compound & space group & system & experimental value & functional & remark & result \\
\hline
Bi2Sn2In3 & Immm & - & - & r²SCAN+rVV10 & - & reflectance (450 nm) 80 %; reflectance (550 nm) 76 %; reflectance (633 nm) 77 %; reflectance (650 nm) 78 % \\
SnMoTi2 & P4/mmm & - & - & r2SCAN & - & colour CIELAB (L*) 79; colour CIELAB (a*) 1; colour CIELAB (b*) -1; colour CIELAB (C*) 1 \\
PtTa3 & Cmmm & at p = 8 GPa & PtTa3 (A15, Pm-3n) at ambient pressure: band gap 0 eV (a metal, no gap) & LDA & - & theoretical band gap 0.0 eV \\
YCrO3(110) deposited on BaCO3(100) & - & - & - & r²SCAN+rVV10 & - & work of separation 1.45 J/m²; shortest distance across 1.98 Å; interface dipole 0.426 eV \\
PtCo4Ti & F-43m & biaxially strained by -1% in the (111) plane & - & LDA & - & volume 11 Å³/atom \\
Sn6Rh4Mg & I-42m & - & - & r2SCAN & - & interband ε2 (0.5 eV) 32; interband ε2 (0.75 eV) 26; interband ε2 (1 eV) 17; interband ε2 (1.25 eV) 13; interband ε2 (1.5 eV) 15; interband ε2 (2 eV) 16 \\
Cu2MgP2O8 & C2 & - & - & r²SCAN+U & - & electrons per atom (filled shells, Cu 3d) 9.2; band centre from the valence band top (filled shells, Cu 3d) -3.36 eV; electrons per atom (filled shells, P 3p) 1.0; band centre from the valence band top (filled shells, P 3p) -5.38 eV; electrons per atom (filled shells, O 2p) 5.1; band centre from the valence band top (filled shells, O 2p) -3.15 eV \\
AlLiS2 & R3m & - & - & PBEsol & without LO-TO splitting & top optical phonon 497 cm-1 \\
WV4Ta & F-43m & - & - & PBEsol with spin–orbit coupling & - & resistivity rise at 300 K 0.41 % per K; resistivity at 77 K 1.1 μΩ cm; resistivity of 8nm wire along best of three axes at 300 K 42 μΩ cm; current weighted mean free path at 300 K 17 nm; Drude lifetime at 300 K 30 fs; electronic thermal conductivity by Wiedemann Franz at 300 K 55 W/(m K) \\
SnGeTe2 & - & nanosheet, bilayer, 180° twist, Sn on top of Ge & - & rev-vdW-DF2 & doubtful & work function 5.0 eV \\
CaGe4O9 & C2 & Cr atom occupying a Ge lattice site, direct coordinates 0.22 0.29 0.32, Wyckoff symbol 4c & - & r²SCAN with HSE06 band edges & - & transition level above valence band (+2/+1) 1.96 eV; transition level below conduction band (+2/+1) 3.21 eV; transition level above valence band (+1/0) 2.56 eV; transition level below conduction band (+1/0) 2.61 eV; transition level above valence band (0/-1) 4.22 eV; transition level below conduction band (0/-1) 0.95 eV \\
ZnN2F2 & C2/m & Ga substituting for Zn, 1 in 7 & - & SCAN+rVV10 & doubtful: it includes the strain energy of another functional's geometry & substitution energy 1.8 eV \\
amorphous B44N30H18C8 at 1.921 g/cm³ & - & - & - & r2SCAN & a learned potential made the glass & static dielectric constant 5.939 \\
VSnSb & Fmmm & - & - & r2SCAN & - & states at Fermi level with spin-orbit coupling 0.34 per eV per atom \\
Pd7AuSb2 & I4/mmm & - & - & r2SCAN & - & resistivity times mean free path along worst axis 15.9 ×10⁻¹⁶ Ω m² \\
NiIrPt6 & I4/mmm & - & - & r2SCAN & - & theoretical band gap 0.0 eV \\
ZnCdMg2S4 & Pmn21 & temperature: 300 & - & r²SCAN+rVV10 & - & lattice thermal conductivity in its best direction at 300 K by the Boltzmann equation in r2SCAN 9.31 W/(m K); mean lattice thermal conductivity with one isotope of each element at 300 K by the Boltzmann equation in r2SCAN 7.94 W/(m K); share of the heat-carrying phonons' scattering that is by four-phonon collisions at 300 K by the Boltzmann equation in r2SCAN 10.4 %; free path beyond which half of the heat is carried at 300 K by the Boltzmann equation in r2SCAN 152.7 nm; lattice thermal conductivity along a at 300 K by the Boltzmann equation in r2SCAN 9.31 W/(m K); lattice thermal conductivity along b at 300 K by the Boltzmann equation in r2SCAN 6.10 W/(m K) \\
CsTl3In2I6 & C2/m & - & - & r²SCAN+rVV10 & - & quadrupole coupling size (In) 23.1 MHz; highest NQR line (In) 3.86 MHz \\
GeSeS & P21/c & - & - & the Bethe-Salpeter equation for an X-ray absorption spectrum (on r²SCAN's bands) & - & cross-section at the first peak of the S K edge by the Bethe-Salpeter equation 0.38 Mb \\
Pt2LaCa2 & P21/m & - & - & r2SCAN & - & absorption of a small sphere in water (400 to 700 nm) 24 μm²/μm³; absorption of a small sphere in water (700 to 1350 nm) 7.6 μm²/μm³ \\
SnHgAg2Se2S2 & Fmm2 & - & - & r²SCAN with spin–orbit coupling & The undoped crystal's own electrons and holes change the coefficient by 10 μV/K or more up to 10¹⁹ per cm³ at 300 K, up to 10²⁰ at 600 K and up to 10²⁰ at 900 K, and the second set's often at heavier doping and lower temperature too. Those values, of which some even have their sign reversed, hang on the gap, and on giving electrons and holes the same relaxation time. r2SCAN usually makes a gap too narrow. HSE06 gives these bands a gap of 0.59 eV & undoped conductivity over relaxation time (300 K) 0.33 ×10¹⁸ per Ω m s; undoped conductivity over relaxation time (600 K) 1.3 ×10¹⁸ per Ω m s; undoped conductivity over relaxation time (900 K) 2.7 ×10¹⁸ per Ω m s \\
TiAt2 & P-3m1 & - & - & r²SCAN+rVV10 shifted to the HSE06 gap & - & theoretical onset above band gap 0.24 eV; onset of direct absorption at 10 per μm 2.56 eV; direct absorption at 589 nm 0.00 per μm; efficiency of an ideal solar cell 0.5 μm thick by direct absorption 10.2 % \\
Ca2P2Se6 & P21/c & at T = 600 K & - & r2SCAN & - & frequency below which heat is carried (50%) 30 cm-1; frequency below which heat is carried (90%) 99 cm-1 \\
Cu2NiFe & P4mm & - & - & HSE06 & - & density of states within about 0.2 eV of the Fermi level 0.293 states/eV per atom; spin polarisation near the Fermi level -26.15 %; largest spin moment on one atom 3.065 μB \\